First-principles data

When InAgO (P4/mmm) is calculated with SevenNet-0 (machine-learned potential) (remark: doubtful: it relaxed to a cell whose proportions differ from the given one's by over 8%), the volume of the unit cell (3 atoms) is 52.03 Å³.
We ran r2SCAN meta-GGA on B2 TiCo (Pm-3m) and found that its cell volume V (2 atoms) is 26.68 Å³.
When LiBGeO4 (I-4) is calculated with SevenNet-l3i5+D3(BJ) (machine-learned potential), the volume of the unit cell (Z = 2) is 141.4 Å³.
We ran GGA-PBEsol on U2RuGa8 (P4/mmm) (remark: not the ground state) and found that its volume of the conventional unit cell is 195.8 Å³ and its number of formula units Z is 1.
When BaPdHg (P63/mmc) is calculated with r2SCAN meta-GGA, the conventional cell volume is 173.6 Å³ and the number of formula units Z is 2.
We ran r2SCAN meta-GGA on Cu2PdSn (P21/m) and found that its unit cell volume is 118.2 Å³, its number of formula units Z is 2 and its volume per atom is 14.77 Å³.
We ran mBEEF on Y3PdMg2 (P4/mmm) and found that its unit-cell volume (6 atoms) is 151.7 Å³ and its volume per atom is 25.28 Å³.
When wurtzite BeS (P63mc) is calculated with vdW-DF3-opt2, the cell volume (Z = 2) is 57.15 Å³.